Nb8In (space group I4/mmm, #139)
functional: r2SCAN meta-GGA
energy above the convex hull: 27 meV atom⁻¹
E_coh: 5.99 eV atom⁻¹
density of states at the Fermi level: 0.98 per eV per atom
γ_bare: 20.88 mJ/(mol K²)
density ρ: 8.58 g/cc

Ca8AuGa2 (space group C2/m)
functional: r2SCAN meta-GGA
energy above the convex hull: 26 meV atom⁻¹
E_coh: 2.73 eV atom⁻¹
density of states at the Fermi level: 0.55 per eV per atom
γ_bare: 14.3 mJ/(mol K²)
density ρ: 3.25 g/cc
ΔEf with SOC: -0.395 eV atom⁻¹

Mg6Rh5 (space group Immm, #71)
functional: r2SCAN meta-GGA
energy above the convex hull: 48 meV atom⁻¹
E_coh: 3.82 eV atom⁻¹
density of states at the Fermi level: 0.46 per eV per atom
γ_bare: 11.9 mJ/(mol K²)
density ρ: 6.23 g/cc

In4Bi3 (space group R-3)
functional: r2SCAN+rVV10
energy above the convex hull: 63 meV atom⁻¹
E_coh: 2.57 eV atom⁻¹
density of states at the Fermi level: 0.44 per eV per atom
γ_bare: 7.21 mJ/(mol K²)
density ρ: 8.71 g/cc
ΔEf with SOC: 0.027 eV atom⁻¹